r2SCAN+SOC predicts that HgCd2SeS2 (Cmc21) (remark: The undoped crystal's own electrons and holes change the coefficient by 10 μV/K or more up to 10¹⁸ per cm³ at 900 K, and the second set's often at heavier doping and lower temperature too. Those values hang on the gap, and on giving electrons and holes the same relaxation time. r2SCAN usually makes a gap too narrow. HSE06 gives these bands a gap of 1.34 eV) has a undoped Seebeck coefficient (600 K) of -571 μV/K and a undoped Seebeck coefficient (900 K) of -373 μV/K.
GGA-PBEsol gives Zr4Nb4Al3Ga (Amm2) a volume of 18.8 Å³/atom.
r2SCAN+rVV10 predicts that Au (100) [Fm-3m] on SrBr2 (001) [P4/n] has a shortest distance across of 2.63 Å and an interface dipole of 0.478 eV.
rSCAN predicts that Hg2ZnTe3 (P-3m1) (remark: doubtful: it includes the strain energy of another functional's geometry) has an energy of formation of -0.11 eV/atom.
r2SCAN+rVV10 gives Ti3AlC (110) [Pm-3m] on SrMg2N2 (10-11) [P-3m1] a shortest distance across of 1.90 Å and an interface dipole of 1.33 eV.
r2SCAN+rVV10 gives RbTl2TaI8 (P2/m) a volume of 42.4 Å³/atom.
r2SCAN meta-GGA predicts that Ag2PO4 (Fddd) has a theoretical whole band gap of the insulating spin of 2.40 eV.
r2SCAN+rVV10 gives SrSn (001) [Cmcm] on NbO (110) [Pm-3m] a work of separation of 1.32 J/m², a shortest distance across of 2.45 Å and a contact potential of 0.89 eV.
r2SCAN+SOC predicts that Th2NpN5 (C2/c) has a valence spin splitting of 0.00 meV, a valence spin splitting coefficient α of 0.00 eV Å, a conduction spin splitting of 0.00 meV and a conduction spin splitting coefficient α of 0.00 eV Å.
r2SCAN+rVV10 gives W (110) [Im-3m] on CuInTe2 (110) [I-42d] a shortest distance across of 2.59 Å and an interface dipole of 0.73 eV.
RPBE gives InPS4 (I-4) an energy of formation of -0.34 eV/atom.
r2SCAN meta-GGA predicts that Pd7AuSe2 (I4/mmm) has a volume of 16.8 Å³/atom.
PET-OMat-S (machine-learned potential) predicts that MnNiSe3S (Cm) (remark: doubtful: it includes the strain energy of another functional's geometry) has an energy of formation of -0.36 eV/atom.
HSE06+SOC predicts that holes in Sr2Sb2O2Te3 (C2/m) has a Seebeck coefficient at 300 K (doping 1e+18 per cm³) of 349 μV/K and a Seebeck coefficient at 300 K (doping 1e+20 per cm³) of 78 μV/K.
r2SCAN+U predicts that Bi4Al7CrO18 (P2) has a volume of 12.1 Å³/atom.
r2SCAN meta-GGA predicts that NbPt6Cu5 (Cmmm) has an interband ε2 (3 eV) of 18 and an interband ε2 (5 eV) of 6.5.
r2SCAN+rVV10 with HSE06 band edges predicts that P63/mmc WSe2(0001) on Pm-3m BaSnO3(100) has a valence offset (film less substrate) of 1.22 eV and a conduction offset (film less substrate) of 0.0511 eV.
r2SCAN+rVV10 gives Bi2ZnO4 (C2/m) an electrons per atom (filled shells, Bi 6s) of 1.7, a band centre from the valence band top (filled shells, Bi 6s) of -8.73 eV, an electrons per atom (filled shells, Bi 6p) of 1.4, a band centre from the valence band top (filled shells, Bi 6p) of -3.81 eV, an electrons per atom (filled shells, Zn 3d) of 9.9 and a band centre from the valence band top (filled shells, Zn 3d) of -5.09 eV.
r2SCAN meta-GGA gives Ti2PdAl (P4/mmm) a log moment slope with log volume of 0.81 and a hydrostatic bulk modulus of 138 GPa.
r2SCAN+DMFT at 600 K with a fixed double counting predicts that Cr3Fe3Si2B (P-62m) (double counting: fixed, bands: r2scan, kelvin: 600) has a magnetic ions' share of the states at the poorer edge of the gap by DMFT, taken as 0 if there is no gap or a wide band sets it of 0.00 %.
GGA-PBEsol predicts that Bi2GeO5 (Cmc21) (-2% biaxial strain in the (100) plane) has a mean electron mass of 0.48 m_e.
HSEsol gives TlMn2S4 (P2/m) a theoretical band gap of 0.00 eV.
PET-OMat-S (machine-learned potential) gives HgCu4 (I4/m) (-1% uniaxial strain along [110]) a lowest optical phonon at the zone centre (negative if imaginary) of 94.36 cm⁻¹.
r2SCAN+U gives MgNi2O4 (I41/amd) (at 600 K) a lattice thermal conductivity (a) of 11 W/(m K), a lattice thermal conductivity (b) of 11 W/(m K) and a lattice thermal conductivity (c) of 8.3 W/(m K).